monoclinic Cs2Rb8Cr11Te16 (space group Cm), temperature: 300 by DFT-r2SCAN → share of the heat-carrying phonons' scattering that is by four-phonon collisions at 300 K by the Boltzmann equation in r2SCAN 20.7 %, free path beyond which half of the heat is carried at 300 K by the Boltzmann equation in r2SCAN 3.4 nm